First-principles data

Formula	Symmetry	Case	experimental value	Theory	Remark	Result
Ti2Zn3In3	Pmmm, no. 47	-	-	r²SCAN	-	average Ti Bader charge 1.14 e; average Zn Bader charge -0.36 e; average In Bader charge -0.40 e
Sr3Co2WO9	C2/m, no. 12	-	-	r²SCAN+U	-	effective mass of holes normal to the (100) plane 0.51 mₑ; c-axis hole mass m_h,c 3.5 mₑ; hole effective mass along b 5.9 mₑ
GaTeF	Pm	Co on Ga's site, site 1b at 0.14 0.5 0.52	-	HSE	-	(0/-1) defect level above the top of the valence band 0.40 eV; (0/-1) defect level below the bottom of the conduction band 2.48 eV
hexagonal niobium nitride (10-10) on top of monoclinic zinc metasilicate (010)	-	-	-	r²SCAN+rVV10	-	minimum distance across the interface d_min 1.97 Å; dipole-induced potential shift at the interface 0.49 eV
AgCoF5	C2/c	at 300 K	-	r²SCAN+U	-	ω at 50% κ_ph accumulation (100 nm grains) 70 cm^-1; ω at 90% κ_ph accumulation (100 nm grains) 348 cm^-1
hafnium digermanide (HfGe2)	Fddd, no. 70	-	-	r²SCAN	-	electronic density of states N(E_F) with SO coupling 0.32 per eV per atom
Sr3W2O9	C2/c	W vacancy	-	r²SCAN with HSE06 band edges	further charges may be stable	number of unpaired electrons (q = -1) 1; number of unpaired electrons (q = -2) 0.00; number of unpaired electrons (q = -4) 0.00; number of unpaired electrons (q = -6) 0.00
Sc2Fe3Co	P63/mmc, no. 194	-	-	r²SCAN with spin–orbit coupling	-	Sc orbital moment for magnetization along the c axis -0.005 μ_B; Co orbital moment for magnetization along the c axis 0.055 μ_B; m_orb(Sc) for M ∥ a -0.004 μ_B; m_orb(Co) for M ∥ a 0.061 μ_B
CrAg8	I4/mmm, no. 139	-	-	r²SCAN	-	magnetization M 0.50 μ_B/atom
silicon(IV) selenide (SiSe2)	P21/c, no. 14	-	SiSe2 (phase not stated): cohesive energy 3.61 eV per atom (heats of formation)	diffusion Monte Carlo on cohesion (with LDA's fixed nodes)	-	DMC atomization energy per atom 3.768 eV per atom
Fe2CoRuSb8	P2/m, no. 10	-	-	r²SCAN	-	number of electrons in occupied 3d states per Fe atom 7.0; occupied Fe 3d band center relative to the Fermi level -1.79 eV; number of electrons in occupied 3d states per Co atom 8.0; occupied Co 3d band center relative to the Fermi level -2.03 eV; number of electrons in occupied 4d states per Ru atom 7.6; occupied Ru 4d band center relative to the Fermi level -2.39 eV
C12H17NS	P21, no. 4	-	-	r²SCAN+rVV10	-	average C Bader charge 0.03 e; average H Bader charge 0.05 e; average N Bader charge -1.17 e; average S Bader charge -0.01 e
Li4Ba3Sb4	Immm, no. 71	-	-	r²SCAN with spin–orbit coupling	The undoped crystal's own electrons and holes change the coefficient by 10 μV/K or more up to 10²⁰ per cm³ at 300 K, up to 10²⁰ at 600 K and up to 10²⁰ at 900 K, and the second set's often at heavier doping and lower temperature too. Those values, of which some even have their sign reversed, hang on the overlap, and on giving electrons and holes the same relaxation time. r2SCAN can close a real gap. HSE06 gives these bands a gap of 0.02 eV	undoped thermopower at 300 K with ∇T along a 59 μV K⁻¹; undoped thermopower at 600 K with ∇T along a 80 μV K⁻¹; undoped thermopower at 900 K with ∇T along a 82 μV K⁻¹; b-axis Seebeck coefficient α_b (undoped, T = 300 K) -35 μV K⁻¹; b-axis Seebeck coefficient α_b (undoped, T = 600 K) -49 μV K⁻¹; b-axis Seebeck coefficient α_b (undoped, T = 900 K) -62 μV K⁻¹
AlSiP	P3m1, no. 156	-	-	r²SCAN	-	peak center of the strongest Raman line 499 cm^-1; percent area of the most intense Raman band 35; Raman scattering efficiency of the most intense mode 580 ×10⁻⁹ per cm per sr; total Raman efficiency S_tot 1600 ×10⁻⁹ per cm per sr; average electronic dielectric constant 8.94
LaPtAs	I41md, no. 109	(110) plane strained biaxially by +3%, remaining dimensions unchanged	-	HSE	-	min. optical phonon freq. at Γ (imag. as negative) 38.16 cm^-1
lanthanum fluoroselenide (LaSeF)	P63/mmc, no. 194	V(Se) defect, defect formation energy minimized over growth conditions	-	r²SCAN with HSE06 band edges	further charges may be stable	E_f(q = +2, E_F = E_VBM) -3.13 eV; E_f(q = +1, E_F = E_VBM) -0.83 eV
mercuric tungstate (HgWO4)	C2/c, no. 15	-	-	r²SCAN	-	electron DOS mass m_de 1.7 mₑ; conduction band effective density of states N_c at 300 K 5.6e+19 per cm³; energy offset of the second conduction band from the first 0.10 eV; hole mass 1.3 mₑ; hole density-of-states effective mass 2.5 mₑ; effective density of states at the valence band edge at 300 K 9.7e+19 per cm³
Pt5In	Cmmm, no. 65	-	-	r²SCAN	-	lightness in the CIE L*a*b* color space 85; CIE a* -1; color parameter b* 3; C*_ab 4
W3Mo	Cmmm, no. 65	-	-	r²SCAN	-	reflectivity at 450 nm 53 %; reflectivity at 550 nm 57 %; reflectivity at 633 nm 56 %; reflectivity at 650 nm 55 %
Eu3InO	Pm-3m	-	-	HSE	-	calculated bandgap energy 0.00 eV
CaZnSi3O8	P-1, no. 2	p-type carriers	-	HSE06 with spin–orbit coupling	The holes are so heavy that they may hop rather than move in bands, which the calculation assumes	thermopower S with 1e+18 carriers/cm³ at 900 K 799 μV K⁻¹; thermopower S with 1e+19 carriers/cm³ at 900 K 600 μV K⁻¹; thermopower S with 1e+20 carriers/cm³ at 900 K 402 μV K⁻¹; thermopower S with 1e+21 carriers/cm³ at 900 K 200 μV K⁻¹
cadmium orthosilicate (Cd2SiO4)	R-3, no. 148	-	-	harmonic phonons in HSE06 (as a correction to r²SCAN's)	relaxed again to a volume 9% larger than its try's	first moment of the normalized HSE06 phonon DOS 387 cm^-1; E_ZPE from HSE06 phonons 72.0 meV per atom; HSE06 frequency of the lowest cell-doubling zone-boundary mode (imaginary modes shown as negative) 27 cm^-1; HSE06 maximum phonon frequency ω_max 984 cm^-1; rms vibrational amplitude of oxygen along a single axis at 0 K with the HSE06 hybrid functional 0.0625 Å; HSE06-calculated mean force constant of the oxygen sublattice 280 N/m
ScPd6Ag	P4/mmm, no. 123	-	-	r²SCAN	metallic, and in good metals electrons carry most of the heat	B/G 3.28; longitudinal speed of sound 4.60 km s⁻¹; transverse sound velocity 2.14 km s⁻¹; mean sound velocity v_m 2.41 km s⁻¹; Debye temperature T_D 287 K; glass limit of κ_lat 0.79 W m-1 K-1
NaLiCa2Cl6	R3	2 + 2 superlattice	-	GGA-PBEsol	-	hole effective mass m_h* harmonically averaged over directions 1.382 mₑ